DFT results

Pt₂AgAu₅ (space group I4/mmm) (-3% uniaxial strain along [110]) was studied in r2SCAN, where its lowest zone-centre optic mode frequency (negative when imaginary) equals 49.86 cm⁻¹.
SrVSbO₆ (space group P-31c) was studied in r2SCAN, where its K0 equals 104 GPa.
Within r2SCAN, La2MnAgAs2O2 (space group P-4m2) (at 600 K) is found to have a median phonon group velocity (heat-carrying modes, minimum-κ direction) of 2.1 km s⁻¹ and a median phonon lifetime (heat-carrying modes, minimum-κ direction) of 16 ps.
BaCu₂Au₉ (space group I4₁/amd) was studied in r2SCAN, where its zz component of the Ba electric-field-gradient tensor in its principal axis system equals 0.38 ×10²¹ V/m², its Ba quadrupolar asymmetry parameter ηQ equals 0.00, its Ba quadrupolar coupling constant CQ (absolute value) equals 2.16 MHz, its max. NQR freq. (Ba) equals 1.08 MHz, its zz component of the Cu electric-field-gradient tensor in its principal axis system equals 2.66 ×10²¹ V/m² and its Cu quadrupolar asymmetry parameter ηQ equals 0.29.
Within DD-RSH-CAM, PtSSe (space group C2/m) is found to have a calculated energy gap of 1.1 eV.
WB₆ (space group Pmm2) was studied in r2SCAN, where its mean atomic volume equals 8 Å³ per atom.
Within rev-vdW-DF2, Ca₃Cr₂Si₃O₁₂ (space group Ia-3d) is found to have an orientation-averaged shear modulus G of 88.5 GPa, a Young's modulus of a randomly oriented polycrystal of 222 GPa, an isotropic transverse contraction ratio of 0.257, a C11 of 291 GPa, a C12 of 83.4 GPa and a C13 of 83.4 GPa. When it is measured, the shear modulus is 92 GPa (uvarovite garnet), the C11 is 304 GPa (uvarovite, garnet, single crystal, 298 K) and the C12 is 91 GPa (uvarovite, garnet, single crystal, 298 K).
La₂Pt₂Bi (space group P4/mbm) was studied in r2SCAN+rVV10, where its mean La Bader volume equals 20.9 Å³, its mean Pt Bader volume equals 26.1 Å³ and its mean Bi Bader volume equals 31.6 Å³.
YTi2Rh4Al (space group R-3m) was studied in r2SCAN, where its K0 equals 132 GPa.
Fr2Pd3Te4 (space group Fmmm) was studied in r2SCAN+rVV10, where its zz component of the Fr electric-field-gradient tensor in its principal axis system equals 14.0 ×10²¹ V/m², its Fr quadrupolar asymmetry parameter ηQ equals 0.81, its zz component of the Te electric-field-gradient tensor in its principal axis system equals 1.07 ×10²¹ V/m² and its Te quadrupolar asymmetry parameter ηQ equals 0.63.
Within r2SCAN, calcium pyrotantalate (space group C2/m) is found to have a density-of-states mass of conduction electrons of 7.6 m_e, a NC (300 K) of 5.2e+20 per cm³, an E_CB2 − E_CB1 of 0.08 eV, a mh* of 2.4 m_e, a valence-band density-of-states effective mass of 2.7 m_e and an effective density of states for holes at T = 300 K of 1.1e+20 per cm³.
Within r2SCAN and r2SCAN+rVV10, BaAg₂SnSe₃S (space group P1) (remark: signs depend on the cell's orientation) is found to have a clamped-ion electro-optic coefficient r43 of 1.49 pm/V, a clamped-ion electro-optic coefficient r11 of -1.65 pm/V, a clamped-ion electro-optic coefficient r53 of 0.54 pm/V, a clamped-ion electro-optic coefficient r22 of -0.88 pm/V, a clamped-ion electro-optic coefficient r32 of 1.32 pm/V and a clamped-ion electro-optic coefficient r23 of -0.55 pm/V.
a film of TlBr(100) on Si₂N₂O(110), fit 2 was studied in r2SCAN+rVV10 with HSE06 band edges, where its ΔEv (TlBr relative to Si₂N₂O) equals 1.57 eV and its ΔEc (TlBr relative to Si₂N₂O) equals -3.23 eV.
Within r2SCAN+rVV10, Pb(100) on top of Cu₂ZnGeSe₄(001) is found to have a shortest interatomic distance across the interface of 2.75 Å and an interfacial dipole shift of -0.58 eV.
Holes in alpha-As2Te3 (space group C2/m) was studied in HSE06 with spin–orbit coupling, where its Seebeck coefficient at 600 K and a carrier concentration of 1e+18 cm⁻³ equals 516 μV/K, its Seebeck coefficient at 600 K and a carrier concentration of 1e+19 cm⁻³ equals 367 μV/K, its Seebeck coefficient at 600 K and a carrier concentration of 1e+20 cm⁻³ equals 195 μV/K and its Seebeck coefficient at 600 K and a carrier concentration of 1e+21 cm⁻³ equals 82 μV/K.
Ca₂MgIr₂Al (space group Ibam) was studied in r2SCAN, where its rigidity modulus equals 34.5 GPa, its elastic modulus equals 89.2 GPa, its Poisson coefficient equals 0.29, its mass density equals 6.91 g/cm3, its bulk modulus equals 71.4 GPa and its A^U equals 0.20.